r2SCAN+U+rVV10 predicts that KTlFeCl5 (C2/c) has a density of states effective mass for electrons of 27 m_0, an effective DOS Nc (T = 300 K) of 3.4e+21 cm^-3, a gap to the next-higher conduction band in the same spin channel of 0.01 eV, a valence-band hole effective mass of 4.3 m_0, a hole eff. mass (in-plane) of 3.4 m_0 and a hole density-of-states effective mass of 7.0 m_0.
r2SCAN+rVV10 predicts that CsTlGeSeS2 (C2/m) has a density of states effective mass for electrons of 1.7 m_0, an effective DOS Nc (T = 300 K) of 5.4e+19 cm^-3, an energy distance from the lowest conduction band to the next of 0.71 eV, a valence-band hole effective mass of 1.3 m_0, a hole density-of-states effective mass of 3.4 m_0 and a VB effective density of states at 300 K of 1.6e+20 cm^-3.
r2SCAN+U predicts that Ti3O5 (Cmc21) has a density of states effective mass for electrons of 4.6 m_0, an effective DOS Nc (T = 300 K) of 2.5e+20 cm^-3, a gap to the next-higher conduction band in the same spin channel of 0.00 eV, a valence-band hole effective mass of 5.6 m_0, a hole density-of-states effective mass of 6.0 m_0 and a VB effective density of states at 300 K of 3.7e+20 cm^-3.
r2SCAN+rVV10 gives TlBaSBr (R3m) a density of states effective mass for electrons of 0.70 m_0, an effective DOS Nc (T = 300 K) of 1.5e+19 cm^-3, an energy distance from the lowest conduction band to the next of 0.75 eV, a valence-band hole effective mass of 1.2 m_0, a hole density-of-states effective mass of 1.2 m_0 and a VB effective density of states at 300 K of 3.2e+19 cm^-3.
r2SCAN+rVV10 gives Na3La2PrTe6 (C2/m) a density of states effective mass for electrons of 1.2 m_0, an effective DOS Nc (T = 300 K) of 3.4e+19 cm^-3, an energy distance from the lowest conduction band to the next of 0.23 eV, a valence-band hole effective mass of 0.94 m_0, a hole density-of-states effective mass of 2.6 m_0 and a VB effective density of states at 300 K of 1.1e+20 cm^-3.
r2SCAN+rVV10 predicts that RbTl2InCl6 (R-3) has a density of states effective mass for electrons of 7.2 m_0, an effective DOS Nc (T = 300 K) of 4.8e+20 cm^-3, an energy distance from the lowest conduction band to the next of 0.44 eV, a valence-band hole effective mass of 2.3 m_0, a hole density-of-states effective mass of 2.2 m_0 and a VB effective density of states at 300 K of 8e+19 cm^-3.
r2SCAN+rVV10 gives C9H15BN8 (P-1) a density of states effective mass for electrons of 7.6 m_0, an effective DOS Nc (T = 300 K) of 5.3e+20 cm^-3, an energy distance from the lowest conduction band to the next of 0.02 eV, a valence-band hole effective mass of 23 m_0, a hole density-of-states effective mass of 10 m_0 and a VB effective density of states at 300 K of 8.3e+20 cm^-3.
r2SCAN+rVV10 gives Cs3Ac2NpSe6 (C2/m) a density of states effective mass for electrons of 1.3 m_0, an effective DOS Nc (T = 300 K) of 3.6e+19 cm^-3, a gap to the next-higher conduction band in the same spin channel of 0.19 eV, a valence-band hole effective mass of 9.8 m_0, a hole density-of-states effective mass of 6.7 m_0 and a VB effective density of states at 300 K of 4.4e+20 cm^-3.
r2SCAN+rVV10 predicts that Na2Pb(OH)6 (R-3) has a density of states effective mass for electrons of 0.54 m_0, an effective DOS Nc (T = 300 K) of 1e+19 cm^-3, an energy distance from the lowest conduction band to the next of 4.50 eV, a valence-band hole effective mass of 6.0 m_0, a hole density-of-states effective mass of 18 m_0 and a VB effective density of states at 300 K of 1.8e+21 cm^-3.
r2SCAN+U predicts that GaAlV2O6 (R3) has a density of states effective mass for electrons of 3.6 m_0, an effective DOS Nc (T = 300 K) of 1.7e+20 cm^-3, a gap to the next-higher conduction band in the same spin channel of 0.10 eV, an energy separation to the opposite-spin conduction band minimum of 1.19 eV, a valence-band hole effective mass of 7.0 m_0 and a hole density-of-states effective mass of 6.3 m_0.
r2SCAN meta-GGA predicts that Rb2Pu3RuO12 (P2) has a density of states effective mass for electrons of 3.5 m_0, an effective DOS Nc (T = 300 K) of 1.6e+20 cm^-3, a gap to the next-higher conduction band in the same spin channel of 0.00 eV, an energy separation to the opposite-spin conduction band minimum of 0.11 eV, a valence-band hole effective mass of 5.3 m_0 and a hole density-of-states effective mass of 4.3 m_0.
r2SCAN meta-GGA predicts that CuMo3O10·H2O (Pnma) has a density of states effective mass for electrons of 7.0 m_0, an effective DOS Nc (T = 300 K) of 4.7e+20 cm^-3, a gap to the next-higher conduction band in the same spin channel of 0.00 eV, a valence-band hole effective mass of 2.6 m_0, a hole density-of-states effective mass of 5.2 m_0 and a VB effective density of states at 300 K of 3e+20 cm^-3.
r2SCAN meta-GGA gives RbTeF5 (Pnma) a density of states effective mass for electrons of 1.5 m_0, an effective DOS Nc (T = 300 K) of 4.8e+19 cm^-3, an energy distance from the lowest conduction band to the next of 0.00 eV, a valence-band hole effective mass of 36 m_0, a hole density-of-states effective mass of 22 m_0 and a VB effective density of states at 300 K of 2.6e+21 cm^-3.
r2SCAN+rVV10 gives K2CuBr4 (P4/mmm) a density of states effective mass for electrons of 13 m_0, an effective DOS Nc (T = 300 K) of 1.2e+21 cm^-3, a gap to the next-higher conduction band in the same spin channel of 2.48 eV, a valence-band hole effective mass of 2.4 m_0, a hole density-of-states effective mass of 5.9 m_0 and a VB effective density of states at 300 K of 3.6e+20 cm^-3.
r2SCAN+rVV10 predicts that Zn(NH3)2(NH2)Br (P21/c) has a density of states effective mass for electrons of 0.40 m_0, an effective DOS Nc (T = 300 K) of 6.4e+18 cm^-3, an energy distance from the lowest conduction band to the next of 1.13 eV, a valence-band hole effective mass of 8.9 m_0, a hole density-of-states effective mass of 12 m_0 and a VB effective density of states at 300 K of 1.1e+21 cm^-3.
r2SCAN meta-GGA predicts that Y6Ge3S14 (P3) has a density of states effective mass for electrons of 2.0 m_0, an effective DOS Nc (T = 300 K) of 6.8e+19 cm^-3, an energy distance from the lowest conduction band to the next of 0.14 eV, a valence-band hole effective mass of 7.1 m_0, a hole density-of-states effective mass of 12 m_0 and a VB effective density of states at 300 K of 1e+21 cm^-3.
r2SCAN+U gives SrMgCo2F8 (P2/m) a density of states effective mass for electrons of 36 m_0, an effective DOS Nc (T = 300 K) of 5.5e+21 cm^-3, a gap to the next-higher conduction band in the same spin channel of 0.00 eV, a valence-band hole effective mass of 44 m_0, a hole density-of-states effective mass of 17 m_0 and a VB effective density of states at 300 K of 1.8e+21 cm^-3.
r2SCAN+U gives BaLu2CoO5 (Pnma) a density of states effective mass for electrons of 6.1 m_0, an effective DOS Nc (T = 300 K) of 3.7e+20 cm^-3, a gap to the next-higher conduction band in the same spin channel of 0.00 eV, a valence-band hole effective mass of 34 m_0, a hole density-of-states effective mass of 16 m_0 and a VB effective density of states at 300 K of 1.7e+21 cm^-3.
r2SCAN meta-GGA predicts that Bi4(BO3)4(O2) (P-1) has a density of states effective mass for electrons of 6.9 m_0, an effective DOS Nc (T = 300 K) of 4.5e+20 cm^-3, a gap to the next-higher conduction band in the same spin channel of 0.14 eV, an energy separation to the opposite-spin conduction band minimum of 2.13 eV, a valence-band hole effective mass of 3.5 m_0 and a hole density-of-states effective mass of 6.9 m_0.
r2SCAN+rVV10 gives Rb3Sm2YTe6 (C2/m) a density of states effective mass for electrons of 1.3 m_0, an effective DOS Nc (T = 300 K) of 3.9e+19 cm^-3, an energy distance from the lowest conduction band to the next of 0.22 eV, a valence-band hole effective mass of 0.54 m_0, a hole density-of-states effective mass of 1.1 m_0 and a VB effective density of states at 300 K of 2.7e+19 cm^-3.
r2SCAN meta-GGA gives CaAl2Si3O10·3H2O (Cc) a density of states effective mass for electrons of 0.51 m_0, an effective DOS Nc (T = 300 K) of 9.2e+18 cm^-3, an energy distance from the lowest conduction band to the next of 1.62 eV, a valence-band hole effective mass of 10 m_0, a hole density-of-states effective mass of 12 m_0 and a VB effective density of states at 300 K of 1e+21 cm^-3.
r2SCAN+rVV10 predicts that C5H7Br2ClN2O (P21/c) has a density of states effective mass for electrons of 6.9 m_0, an effective DOS Nc (T = 300 K) of 4.5e+20 cm^-3, an energy distance from the lowest conduction band to the next of 0.00 eV, a valence-band hole effective mass of 2.5 m_0, a hole density-of-states effective mass of 3.9 m_0 and a VB effective density of states at 300 K of 2e+20 cm^-3.
r2SCAN+U gives rhombohedral Fe2(SO4)3 a density of states effective mass for electrons of 23 m_0, an effective DOS Nc (T = 300 K) of 2.7e+21 cm^-3, a gap to the next-higher conduction band in the same spin channel of 0.00 eV, an energy separation to the opposite-spin conduction band minimum of 0.03 eV, a valence-band hole effective mass of 13 m_0 and a hole density-of-states effective mass of 13 m_0.
r2SCAN meta-GGA gives RbCaGaF6 (Imma) a density of states effective mass for electrons of 0.57 m_0, an effective DOS Nc (T = 300 K) of 1.1e+19 cm^-3, an energy distance from the lowest conduction band to the next of 2.47 eV, a valence-band hole effective mass of 3.5 m_0, a hole density-of-states effective mass of 8.9 m_0 and a VB effective density of states at 300 K of 6.7e+20 cm^-3.
r2SCAN+rVV10 gives C6H5ClN2O (P21/c) a density of states effective mass for electrons of 10 m_0, an effective DOS Nc (T = 300 K) of 8.5e+20 cm^-3, an energy distance from the lowest conduction band to the next of 0.00 eV, a valence-band hole effective mass of 4.9 m_0, a hole density-of-states effective mass of 5.1 m_0 and a VB effective density of states at 300 K of 2.9e+20 cm^-3.
r2SCAN+U gives suzukiite (BaVSi2O7) a density of states effective mass for electrons of 14 m_0, an effective DOS Nc (T = 300 K) of 1.3e+21 cm^-3, a gap to the next-higher conduction band in the same spin channel of 0.00 eV, a valence-band hole effective mass of 33 m_0, a hole density-of-states effective mass of 23 m_0 and a VB effective density of states at 300 K of 2.8e+21 cm^-3.
r2SCAN meta-GGA predicts that CaYb(CN2)Cl2 (Cm) has a density of states effective mass for electrons of 3.7 m_0, an effective DOS Nc (T = 300 K) of 1.8e+20 cm^-3, an energy distance from the lowest conduction band to the next of 0.48 eV, a hole density-of-states effective mass of 48 m_0, a VB effective density of states at 300 K of 8.3e+21 cm^-3 and a ΔE(VB1–VB2) of 0.00 eV.
r2SCAN+U gives MgFeCr4O8 (Cm) a density of states effective mass for electrons of 0.99 m_0, an effective DOS Nc (T = 300 K) of 2.5e+19 cm^-3, a gap to the next-higher conduction band in the same spin channel of 0.10 eV, an energy separation to the opposite-spin conduction band minimum of 0.24 eV, a valence-band hole effective mass of 11 m_0 and a hole density-of-states effective mass of 9.6 m_0.
r2SCAN+U gives NiV2O6·4H2O (C2/c) a density of states effective mass for electrons of 10 m_0, an effective DOS Nc (T = 300 K) of 8.1e+20 cm^-3, a gap to the next-higher conduction band in the same spin channel of 0.01 eV, a hole density-of-states effective mass of 18 m_0, a VB effective density of states at 300 K of 2e+21 cm^-3 and a spacing between the uppermost valence band and the next one of like spin of 0.23 eV.
r2SCAN meta-GGA gives Na2PbHgF8 (P2/m) a density of states effective mass for electrons of 0.87 m_0, an effective DOS Nc (T = 300 K) of 2e+19 cm^-3, an energy distance from the lowest conduction band to the next of 1.79 eV, a valence-band hole effective mass of 4.0 m_0, a hole density-of-states effective mass of 8.7 m_0 and a VB effective density of states at 300 K of 6.4e+20 cm^-3.
r2SCAN meta-GGA predicts that Zr2ON2 (P1) has a density of states effective mass for electrons of 0.72 m_0, an effective DOS Nc (T = 300 K) of 1.5e+19 cm^-3, an energy distance from the lowest conduction band to the next of 0.65 eV, a valence-band hole effective mass of 2.7 m_0, a hole density-of-states effective mass of 4.4 m_0 and a VB effective density of states at 300 K of 2.3e+20 cm^-3.
r2SCAN+rVV10 gives C18H18FNO (P-1) a density of states effective mass for electrons of 4.4 m_0, an effective DOS Nc (T = 300 K) of 2.3e+20 cm^-3, an energy distance from the lowest conduction band to the next of 0.04 eV, a hole density-of-states effective mass of 15 m_0, a VB effective density of states at 300 K of 1.5e+21 cm^-3 and a ΔE(VB1–VB2) of 0.09 eV.